Simulation summary

When Cu2HfSeS2 (C2/m, #12) is calculated with r2SCAN shifted to the HSE06 gap, the refractive index at 589 nm (along b) is 3.30, the refractive index at 589 nm (at 32° from a) is 3.39 and the refractive index at 589 nm (at 37° from c) is 3.63.
We ran r2SCAN shifted to the HSE06 gap on Sr2SmPaO6 (P21/c, #14) and found that its refractive index at 589 nm (nearly perpendicular to the ab plane) is 1.91, its refractive index at 589 nm (along b) is 1.93 and its refractive index at 589 nm (at 7° from a) is 1.93.
When CeY2NpO8 (Pmmm) is calculated with r2SCAN shifted to the HSE06 gap, the refractive index at 589 nm (along a) is 4.03, the refractive index at 589 nm (along b) is 2.46 and the refractive index at 589 nm (along c) is 2.51.
When Bi2ZnO4 (C2/m, #12) is calculated with r2SCAN shifted to the HSE06 gap, the refractive index at 589 nm (nearly perpendicular to the bc plane) is 2.29, the refractive index at 589 nm (at 7° from c) is 2.37 and the refractive index at 589 nm (along b) is 2.42.
We ran r2SCAN+U+rVV10 shifted to the HSE06 gap on Ga2VBr2Cl6 (P-3, #147) and found that its refractive index at 589 nm (across c) is 1.71 and its refractive index at 589 nm (along c) is 1.76.
When AmB4O7 (Pmn21, #31) is calculated with r2SCAN shifted to the HSE06 gap, the refractive index at 589 nm (along a) is 1.87, the refractive index at 589 nm (along b) is 1.87 and the refractive index at 589 nm (along c) is 1.88.
We ran r2SCAN+rVV10 shifted to the HSE06 gap on BaMg2P2 (Fddd, #70) and found that its refractive index at 589 nm (along a) is 3.11, its refractive index at 589 nm (along b) is 3.23 and its refractive index at 589 nm (along c) is 2.98.
When aluminum orthovanadate (AlVO4) (Cmcm, #63) is calculated with r2SCAN shifted to the HSE06 gap, the refractive index at 589 nm (along a) is 2.04, the refractive index at 589 nm (along b) is 2.13 and the refractive index at 589 nm (along c) is 2.13.
We ran r2SCAN+rVV10 shifted to the HSE06 gap on CsSrGaS3 (Cmcm, #63) and found that its refractive index at 589 nm (along a) is 2.12, its refractive index at 589 nm (along b) is 2.06 and its refractive index at 589 nm (along c) is 2.11.
We ran r2SCAN+U shifted to the HSE06 gap on CaNi3(CO3)4 (R32, #155) and found that its refractive index at 589 nm (across c) is 1.85 and its refractive index at 589 nm (along c) is 1.64.
When Li4Sc3NpSe8 (R-3m, #166) is calculated with r2SCAN shifted to the HSE06 gap, the refractive index at 589 nm (across c) is 3.23 and the refractive index at 589 nm (along c) is 2.60.
When C3H3KN10O2 (P-1) is calculated with r2SCAN+rVV10 shifted to the HSE06 gap, the refractive index at 589 nm (at 53° from a) is 1.46, the refractive index at 589 nm (at 19° from b) is 1.85 and the refractive index at 589 nm (at 22° from c) is 2.15.
We ran r2SCAN shifted to the HSE06 gap on LaTcO4Br (C2/m, #12) and found that its refractive index at 589 nm (along b) is 1.91, its refractive index at 589 nm (at 22° from a) is 2.09 and its refractive index at 589 nm (at 35° from c) is 2.14.
We ran r2SCAN+rVV10 shifted to the HSE06 gap on C12H16N6O20Zn (P-1, #2) and found that its refractive index at 589 nm (at 46° from c) is 1.53, its refractive index at 589 nm (at 33° from b) is 2.20 and its refractive index at 589 nm (at 45° from c) is 2.33.
When CaNiO3 (P63/mmc, #194) is calculated with r2SCAN+U shifted to the HSE06 gap, the refractive index at 589 nm (across c) is 2.58 and the refractive index at 589 nm (along c) is 2.87.
When AgHgI (Pm, #6) is calculated with r2SCAN+rVV10 shifted to the HSE06 gap, the refractive index at 589 nm (along b) is 3.19, the refractive index at 589 nm (at 13° from a) is 3.45 and the refractive index at 589 nm (at 32° from c) is 3.92.